{"compound": "ZrVNi2Ge4", "space_group": "P4mm", "method": "hybrid DFT (HSE06)", "remark": "doubtful", "unit-cell volume [Å³]": 120.9, "number of atoms in the cell": 8}
{"compound": "Zr2AgGa", "space_group": "P4/mmm", "method": "WC", "unit cell volume (4 atoms) [Å³]": 74.34}
{"compound": "ScTiCu4In2", "space_group": "I4mm", "method": "SevenNet-l3i5 (machine-learned potential)", "unit cell volume (32 atoms) [Å³]": 524.7, "volume per atom [Å³]": 16.40}
{"compound": "V14GaBi", "space_group": "F23", "method": "DFT (PBEsol)", "volume of the unit cell [Å³]": 879.4, "number of atoms in the cell": 64}
{"compound": "Sc2GaAlO6", "space_group": "R3", "method": "PW91", "volume of the conventional unit cell (hexagonal axes) [Å³]": 316.4, "number of formula units Z": 3}
{"compound": "MnFe3Ni3Co", "space_group": "Pmm2", "method": "DFT (PBEsol)", "unit-cell volume [Å³]": 175.4, "number of formula units Z": 2}
{"compound": "Cs2AuAs", "space_group": "Cmcm", "method": "r2SCAN+rVV10", "cell volume V (16 atoms) [Å³]": 565.9}
{"compound": "V4ZnC2S", "space_group": "P-6m2", "method": "DFT (PBEsol)", "cell volume V [Å³]": 90.11, "number of atoms in the cell": 8, "volume per atom [Å³]": 11.26}
{"compound": "YPdAu4", "space_group": "R3m", "method": "SG4", "volume of the unit cell (hexagonal axes, Z = 3) [Å³]": 330.7}
{"compound": "Na2HgO2", "space_group": "I4/mmm", "method": "DFT (PBEsol)", "volume of the conventional unit cell [Å³]": 154.3, "number of atoms in the cell": 10, "volume per atom [Å³]": 15.43}
{"compound": "SnSi2", "space_group": "P6/mmm", "method": "PET-OMat-S (machine-learned potential)", "remark": "doubtful: it relaxed to a cell whose proportions differ from the given one's by over 8%", "cell volume V (Z = 1) [Å³]": 62.83}
{"compound": "C27H24FeN2", "space_group": "P1", "method": "r2SCAN+rVV10", "cell volume [Å³]": 491.9, "number of atoms in the cell": 54}
{"compound": "InGaAlAsSb2", "space_group": "Cm", "method": "MACE-MPA-0 (machine-learned potential)", "unit-cell volume (Z = 4) [Å³]": 712.2}
{"compound": "WSeTe", "space_group": "P-6m2", "method": "r2SCAN+D3(BJ)", "volume of the unit cell [Å³]": 137.2, "number of atoms in the cell": 6}
{"compound": "C4H6ClLiO6", "space_group": "P-1", "method": "r2SCAN+rVV10", "unit cell volume [Å³]": 353.5, "number of atoms in the cell": 36, "volume per atom [Å³]": 9.820}
{"compound": "eta-Ti3N2", "method": "DFT (PBEsol)", "unit cell volume (hexagonal axes, 15 atoms) [Å³]": 164.0, "volume per atom [Å³]": 10.93}
{"compound": "ZnCdAs8", "space_group": "P-1", "method": "DFT (PBEsol)", "volume of the unit cell [Å³]": 226.2, "number of formula units Z": 1, "volume per atom [Å³]": 22.62}
{"compound": "CaScSe2", "space_group": "P4/nmm", "method": "DFT (r2SCAN)", "conventional cell volume [Å³]": 183.8, "number of formula units Z": 2}
{"compound": "K6Br3Cl2F", "space_group": "C2/m", "method": "r2SCAN+rVV10", "volume of the conventional unit cell [Å³]": 726.7, "number of atoms in the cell": 24}
{"compound": "copper(I) iodide", "space_group": "C2/m", "method": "HSE06+D3", "cell volume (24 atoms) [Å³]": 600.0}
{"compound": "SnSi5", "space_group": "P-3m1", "method": "DFT (PBEsol)", "cell volume V [Å³]": 261.1, "number of atoms in the cell": 12}
{"compound": "gamma-VH2", "space_group": "Fm-3m", "method": "DFT (PBE)", "volume of the conventional unit cell (Z = 4) [Å³]": 74.64}
{"compound": "NaLaSn", "space_group": "P6_3/mmc", "method": "DFT (r2SCAN)", "volume of the unit cell [Å³]": 183.8, "number of formula units Z": 2}
{"compound": "CaNb2F11", "space_group": "Ibam", "method": "DFT (r2SCAN)", "unit cell volume (Z = 4) [Å³]": 795.2}